First-principles data

We ran PBEsol+DMFT on Mn₃Ti₂W in P4/mmm, No. 123 and found that its linear specific heat coefficient γ is 23.196 mJ/(mol K²).
We ran r2SCAN meta-GGA on TaFeRhGa in F-43m and found that its distance to the convex hull is 37 meV per atom, its cohesion energy is 5.65 eV per atom, its DOS at E_F is 0.30 per eV per atom, its unenhanced Sommerfeld coefficient γ is 2.88 mJ/(mol K²), its ρ is 12.06 g/cc and its formation energy per atom including spin-orbit coupling is -0.430 eV per atom.
When Sb₂TeY₃ in Immm, No. 71 is calculated with r2SCAN+rVV10, the distance to the convex hull is 0.0 meV per atom, the cohesion energy is 5.03 eV per atom, the DOS at E_F is 0.30 per eV per atom, the unenhanced Sommerfeld coefficient γ is 4.26 mJ/(mol K²), the ρ is 6.01 g/cc and the formation energy per atom including spin-orbit coupling is -1.504 eV per atom.
We ran PBEsol+DMFT on BaRhIrAl2 in I-4m2 and found that its linear specific heat coefficient γ is 2.095 mJ/(mol K²).
We ran r2SCAN meta-GGA on BeCeGeH in P4/nmm, No. 129 and found that its distance to the convex hull is 104 meV per atom, its cohesion energy is 4.11 eV per atom, its DOS at E_F is 0.26 per eV per atom, its unenhanced Sommerfeld coefficient γ is 2.44 mJ/(mol K²) and its ρ is 6.07 g/cc.
When NaO₂Ru in Pnnm, No. 58 is calculated with PBEsol+DMFT, the linear specific heat coefficient γ is 10.300 mJ/(mol K²).
When CNbV₂ in Cmcm, No. 63 is calculated with PBEsol+DMFT, the linear specific heat coefficient γ is 5.580 mJ/(mol K²).
When HfMgZr₄ in P2₁/m, No. 11 is calculated with r2SCAN meta-GGA, the distance to the convex hull is 115 meV per atom, the cohesion energy is 5.05 eV per atom, the DOS at E_F is 1.12 per eV per atom, the unenhanced Sommerfeld coefficient γ is 15.90 mJ/(mol K²), the ρ is 6.80 g/cc and the formation energy per atom including spin-orbit coupling is 0.091 eV per atom.
We ran PBEsol+DMFT on CNb₂Sb in P6₃/mmc, No. 194 (on the lattice of Hf2CSb) and found that its linear specific heat coefficient γ is 9.716 mJ/(mol K²).
When Au₂Cu₄Ni in I4/mmm, No. 139 is calculated with r2SCAN meta-GGA, the distance to the convex hull is 103 meV per atom, the cohesion energy is 3.80 eV per atom, the DOS at E_F is 0.40 per eV per atom, the unenhanced Sommerfeld coefficient γ is 6.58 mJ/(mol K²), the ρ is 11.89 g/cc and the formation energy per atom including spin-orbit coupling is 0.052 eV per atom.
When Mo-B-Al metallic glass (34 at.% B and 20 at.% Al, balance Mo) is calculated with r2SCAN meta-GGA (remark: a learned potential made the glass), the phonon entropy S_ph (T = 300 K) is 2.59 k_B per atom and the zero-point vibrational energy is 60.2 meV per atom.
We ran r2SCAN+rVV10 on Cl₂LiRb in Cmcm, No. 63 and found that its phonon entropy S_ph(50 K) is 24.0 J/(mol K), its phonon entropy S_ph(100 K) is 60.4 J/(mol K), its phonon entropy S_ph(200 K) is 113.2 J/(mol K), its phonon entropy S_ph(298 K) is 148.8 J/(mol K), its phonon entropy S_ph(600 K) is 215.6 J/(mol K) and its phonon entropy S_ph(1000 K) is 266.0 J/(mol K).
When Ca2Pd5Au5 in Pmmm is calculated with r2SCAN meta-GGA, the distance to the convex hull is 0.0 meV per atom, the cohesion energy is 3.98 eV per atom, the DOS at E_F is 0.34 per eV per atom, the unenhanced Sommerfeld coefficient γ is 9.6 mJ/(mol K²), the ρ is 11.49 g/cc and the formation energy per atom including spin-orbit coupling is -0.499 eV per atom.
We ran r2SCAN+rVV10 on LaEuTe4 in P4mm and found that its distance to the convex hull is 0.0 meV per atom, its cohesion energy is 4.28 eV per atom, its DOS at E_F is 0.72 per eV per atom, its unenhanced Sommerfeld coefficient γ is 10.26 mJ/(mol K²), its ρ is 7.05 g/cc and its formation energy per atom including spin-orbit coupling is -1.505 eV per atom.
We ran r2SCAN meta-GGA on hexagonal Al₂O₄Sr in P6₃, No. 173 and found that its heat capacity at 50 K and constant volume is 22.4 J/(mol K), its heat capacity at 100 K and constant volume is 51.8 J/(mol K), its heat capacity at 200 K and constant volume is 94.5 J/(mol K), its heat capacity at 298 K and constant volume is 121.8 J/(mol K), its heat capacity at 600 K and constant volume is 156.1 J/(mol K) and its heat capacity at 1000 K and constant volume is 167.3 J/(mol K). As measured, Al2O4Sr (SOL-A) has a heat capacity of 28.449 cal/(mol K) (298 K).
We ran r2SCAN meta-GGA on Zr2TiCo3 in Imma and found that its distance to the convex hull is 32 meV per atom, its cohesion energy is 5.36 eV per atom, its DOS at E_F is 0.55 per eV per atom, its unenhanced Sommerfeld coefficient γ is 7.74 mJ/(mol K²) and its ρ is 7.27 g/cc.
We ran r2SCAN+rVV10, harmonic, at constant volume on In2SbAs in I-42d and found that its harmonic heat capacity at 298 K by r2SCAN is 95.6 J/(mol K).
We ran r2SCAN meta-GGA on CaAuAl in Pnma and found that its distance to the convex hull is 0.0 meV per atom, its cohesion energy is 3.78 eV per atom, its DOS at E_F is 0.34 per eV per atom, its unenhanced Sommerfeld coefficient γ is 2.37 mJ/(mol K²), its ρ is 6.88 g/cc and its formation energy per atom including spin-orbit coupling is -0.779 eV per atom.
We ran r2SCAN meta-GGA on NbZn₁₂ in I4/mmm, No. 139 and found that its distance to the convex hull is 43 meV per atom, its cohesion energy is 1.88 eV per atom, its DOS at E_F is 0.23 per eV per atom, its unenhanced Sommerfeld coefficient γ is 7.0 mJ/(mol K²) and its ρ is 7.89 g/cc.
When La2Pd3CuGa4 in P-4m2 is calculated with r2SCAN meta-GGA, the distance to the convex hull is 13 meV per atom, the cohesion energy is 4.31 eV per atom, the DOS at E_F is 0.63 per eV per atom, the unenhanced Sommerfeld coefficient γ is 15.0 mJ/(mol K²) and the ρ is 8.06 g/cc.
We ran r2SCAN meta-GGA on B₂InIr₂ in I4/mmm, No. 139 and found that its distance to the convex hull is 13 meV per atom, its cohesion energy is 6.04 eV per atom, its DOS at E_F is 0.34 per eV per atom, its unenhanced Sommerfeld coefficient γ is 4.05 mJ/(mol K²), its ρ is 13.71 g/cc and its formation energy per atom including spin-orbit coupling is -0.223 eV per atom.
We ran r2SCAN meta-GGA on perovskite KMgF3 in Pm-3m and found that its heat capacity at 50 K and constant volume is 17.0 J/(mol K), its heat capacity at 100 K and constant volume is 52.5 J/(mol K), its heat capacity at 200 K and constant volume is 91.5 J/(mol K), its heat capacity at 298 K and constant volume is 107.0 J/(mol K), its heat capacity at 600 K and constant volume is 119.5 J/(mol K) and its heat capacity at 1000 K and constant volume is 123.0 J/(mol K).
We ran PBEsol+DMFT on As₂Nb₃SiZr₃ in P-62m, No. 189 and found that its linear specific heat coefficient γ is 31.860 mJ/(mol K²).
When AlIn₃Sc₂ in Cmmm, No. 65 is calculated with r2SCAN meta-GGA, the distance to the convex hull is 40 meV per atom, the cohesion energy is 3.58 eV per atom, the DOS at E_F is 0.48 per eV per atom, the unenhanced Sommerfeld coefficient γ is 6.72 mJ/(mol K²) and the ρ is 5.98 g/cc.